| formula | symmetry | theory | result |
|---|---|---|---|
| BaCo2O4 (barium cobalt oxide) | I-4 | r2SCAN+U | unit cell volume 226.9 Å³; number of atoms in the cell 14 |
| NiMo2O6 (nickel molybdenum oxide) | P4_2/mnm | r2SCAN+U | unit cell volume (Z = 2) 197.3 Å³; volume per atom 10.96 Å³ |
| MgCd2ZnO4 (magnesium cadmium zinc oxide) | Imma | r2SCANh | unit cell volume 357.1 Å³; number of atoms in the cell 32; volume per atom 11.16 Å³ |
| Ni5Ge | Cmmm | r²SCAN | unit cell volume (12 atoms) 130.6 Å³ |
| SnSi3CGe3 | P3m1 | rMS-RPBEl | unit cell volume 161.0 Å³; number of atoms in the cell 8; volume per atom 20.13 Å³ |
| CsPbInSe3 (cesium lead indium selenide) | Cmcm | r2SCAN+rVV10 | unit cell volume 815.8 Å³; number of formula units Z 4; volume per atom 33.99 Å³ |
| intermetallic ZrAu2Al | Fm-3m | HSE06 | unit cell volume (16 atoms) 288.1 Å³ |
| CaBe2Ge2-type GdIr2Si2 | - | r²SCAN | unit cell volume 167.3 Å³; number of formula units Z 2 |
| HfRuCuSi2 (hafnium ruthenium copper silicide) | I-4m2 | TM | unit cell volume (Z = 2) 143.4 Å³ |
| Ta4Hf5 | P-3m1 | r²SCAN | unit cell volume (9 atoms) 182.6 Å³ |
| Ag2SrO2 (silver strontium oxide) | P-3m1 | BLYP | unit cell volume 87.01 Å³; number of formula units Z 1 |
| ZrRuN2 (zirconium ruthenium nitride) | R-3m | GGA-PBE | unit cell volume (hexagonal axes, 12 atoms) 128.3 Å³ |
| Mo2Se3S | P-1 | r2SCAN+D3(BJ) | unit cell volume 249.6 Å³; number of atoms in the cell 12 |
| ZrTaNb3 | Cmcm | r²SCAN | unit cell volume (Z = 4) 377.8 Å³ |
| BaNi2Cl6 (barium nickel chloride) | P-1 | r2SCAN+U | unit cell volume (72 atoms) 1929 Å³ |
| RbRhS2 (rubidium rhodium sulfide) | R3m | r²SCAN | unit cell volume (hexagonal axes) 254.3 Å³; number of formula units Z 3 |